DFT results

r2SCAN meta-GGA predicts that orthorhombic perovskite SmRhO₃ (for T = 600 K) has a frequency below which heat is carried in 100 nm grains (50%) of 82 cm-1 and a frequency below which heat is carried in 100 nm grains (90%) of 310 cm-1.

r2SCAN meta-GGA predicts that Sc6SeO12 in R-3 (at 300 K) has a frequency below which heat is carried in 100 nm grains (50%) of 109 cm-1 and a frequency below which heat is carried in 100 nm grains (90%) of 300 cm-1.

r2SCAN meta-GGA predicts that the silver indium gallium sulfide Ag₂InGaS₄ in I-4 (for T = 300 K) has a frequency below which heat is carried in 100 nm grains (50%) of 33 cm-1 and a frequency below which heat is carried in 100 nm grains (90%) of 99 cm-1.

r2SCAN meta-GGA predicts that double perovskite Ca₂InNbO₆ (for T = 300 K) has a frequency below which heat is carried in 100 nm grains (50%) of 83 cm-1 and a frequency below which heat is carried in 100 nm grains (90%) of 253 cm-1.

r2SCAN meta-GGA gives AgCuHgSnS4 in I-4 (at 300 K) a frequency below which heat is carried in 100 nm grains (50%) of 29 cm-1 and a frequency below which heat is carried in 100 nm grains (90%) of 97 cm-1.

r2SCAN meta-GGA gives Sr5NbN5 in Pbcm (at 300 K) a frequency below which heat is carried in 100 nm grains (50%) of 57 cm-1 and a frequency below which heat is carried in 100 nm grains (90%) of 158 cm-1.

r2SCAN meta-GGA gives the barium calcium palladium oxide Ba₃CaPdO₆ in R-3c (for T = 300 K) a frequency below which heat is carried in 100 nm grains (50%) of 70 cm-1 and a frequency below which heat is carried in 100 nm grains (90%) of 220 cm-1.

r2SCAN+rVV10 predicts that the strontium gallium arsenide SrGaAs in Pnma (for T = 600 K) has a frequency below which heat is carried in 100 nm grains (50%) of 58 cm-1 and a frequency below which heat is carried in 100 nm grains (90%) of 128 cm-1.

r2SCAN meta-GGA gives SrNiOS in P4/nmm (for T = 300 K) a frequency below which heat is carried in 100 nm grains (50%) of 75 cm-1 and a frequency below which heat is carried in 100 nm grains (90%) of 152 cm-1.

r2SCAN meta-GGA gives Li₃BS₃ in Pnma (for T = 300 K) a frequency below which heat is carried in 100 nm grains (50%) of 57 cm-1 and a frequency below which heat is carried in 100 nm grains (90%) of 131 cm-1.

r2SCAN meta-GGA predicts that AgSbTeO₆ in P-31c (for T = 600 K) has a frequency below which heat is carried in 100 nm grains (50%) of 136 cm-1 and a frequency below which heat is carried in 100 nm grains (90%) of 325 cm-1.

r2SCAN meta-GGA predicts that SrTa2O6 in P4/mmm (at 600 K) has a frequency below which heat is carried in 100 nm grains (50%) of 132 cm-1 and a frequency below which heat is carried in 100 nm grains (90%) of 349 cm-1.

r2SCAN+U predicts that FeV(PO₄)₂F₂ in P-1 (for T = 300 K) has a frequency below which heat is carried in 100 nm grains (50%) of 92 cm-1 and a frequency below which heat is carried in 100 nm grains (90%) of 338 cm-1.

r2SCAN meta-GGA predicts that CaAg2V4O12 in P4/nbm (at 300 K) has a frequency below which heat is carried in 100 nm grains (50%) of 54 cm-1 and a frequency below which heat is carried in 100 nm grains (90%) of 283 cm-1.

r2SCAN+rVV10 gives hexagonal BN (for T = 600 K) a frequency below which heat is carried in 100 nm grains (50%) of 584 cm-1 and a frequency below which heat is carried in 100 nm grains (90%) of 867 cm-1.

r2SCAN meta-GGA gives the magnesium ruthenium oxide MgRuO₄ in Pnc2 (for T = 600 K) a frequency below which heat is carried in 100 nm grains (50%) of 107 cm-1 and a frequency below which heat is carried in 100 nm grains (90%) of 272 cm-1.

r2SCAN+U gives YMnGeO₅ in P-1 (for T = 600 K) a frequency below which heat is carried in 100 nm grains (50%) of 86 cm-1 and a frequency below which heat is carried in 100 nm grains (90%) of 407 cm-1.

r2SCAN+rVV10 gives the magnesium indium aluminum telluride MgInAlTe₄ in I-4 (for T = 300 K) a frequency below which heat is carried in 100 nm grains (50%) of 36 cm-1 and a frequency below which heat is carried in 100 nm grains (90%) of 75 cm-1.

r2SCAN meta-GGA predicts that Ag5BS4 in Pmmn (at 300 K) has a frequency below which heat is carried in 100 nm grains (50%) of 37 cm-1 and a frequency below which heat is carried in 100 nm grains (90%) of 194 cm-1.

r2SCAN meta-GGA gives the thallium copper hafnium sulfide TlCuHfS₃ in Cmcm (for T = 300 K) a frequency below which heat is carried in 100 nm grains (50%) of 84 cm-1 and a frequency below which heat is carried in 100 nm grains (90%) of 197 cm-1.

r2SCAN meta-GGA gives RbAu(SO4)2 in P-1 (at 300 K) a frequency below which heat is carried in 100 nm grains (90%) of 410 cm-1.

r2SCAN meta-GGA predicts that BaZrSi₃O₉ in P-6c2 (for T = 300 K) has a frequency below which heat is carried in 100 nm grains (50%) of 77 cm-1 and a frequency below which heat is carried in 100 nm grains (90%) of 348 cm-1.

r2SCAN+rVV10 predicts that NbS4 in C2/c (at 600 K) has a frequency below which heat is carried in 100 nm grains (50%) of 65 cm-1 and a frequency below which heat is carried in 100 nm grains (90%) of 134 cm-1.

r2SCAN+U predicts that inverse spinel CoGa₂O₄ in Imma (for T = 300 K) has a frequency below which heat is carried in 100 nm grains (50%) of 110 cm-1 and a frequency below which heat is carried in 100 nm grains (90%) of 270 cm-1.

r2SCAN+rVV10 gives ZnGaAlTeSe₃ in P1 (for T = 600 K) a frequency below which heat is carried in 100 nm grains (50%) of 46 cm-1 and a frequency below which heat is carried in 100 nm grains (90%) of 91 cm-1.

r2SCAN meta-GGA predicts that ordered PtSe₀.₅S₀.₅ in P-4m2 (for T = 600 K) has a frequency below which heat is carried in 100 nm grains (50%) of 64 cm-1 and a frequency below which heat is carried in 100 nm grains (90%) of 118 cm-1.

r2SCAN+rVV10 gives SrAl2Te2Se2 in Cccm (at 300 K) a frequency below which heat is carried in 100 nm grains (50%) of 45 cm-1 and a frequency below which heat is carried in 100 nm grains (90%) of 336 cm-1.

r2SCAN+rVV10 gives the bismuth aluminum selenide BiAl₂Se₄ in P4/nnc (for T = 300 K) a frequency below which heat is carried in 100 nm grains (50%) of 43 cm-1 and a frequency below which heat is carried in 100 nm grains (90%) of 168 cm-1.

r2SCAN meta-GGA predicts that the strontium oxide SrO₃ in Aea2 (for T = 300 K) has a frequency below which heat is carried in 100 nm grains (50%) of 65 cm-1 and a frequency below which heat is carried in 100 nm grains (90%) of 150 cm-1.

r2SCAN meta-GGA predicts that the magnesium indium aluminum fluoride MgInAlF₆ in P312 (for T = 300 K) has a frequency below which heat is carried in 100 nm grains (50%) of 145 cm-1 and a frequency below which heat is carried in 100 nm grains (90%) of 339 cm-1.

r2SCAN+rVV10 gives the cesium copper sulfide CsCuS in Cmcm (for T = 300 K) a frequency below which heat is carried in 100 nm grains (50%) of 35 cm-1 and a frequency below which heat is carried in 100 nm grains (90%) of 281 cm-1.

r2SCAN meta-GGA gives the calcium lanthanum ruthenium oxide Ca₂LaRuO₆ in P-1 (for T = 300 K) a frequency below which heat is carried in 100 nm grains (50%) of 64 cm-1 and a frequency below which heat is carried in 100 nm grains (90%) of 239 cm-1.